Computed values

CuHg2GaS4 in I-4, tetragonal was studied in r2SCANh, where its conventional cell volume (16 atoms) equals 350.1 Å³.
Within r2SCAN+rVV10, Cs6AgI5 in C2/m, monoclinic is found to have a unit cell volume of 1342 Å³ and a number of atoms in the cell of 24.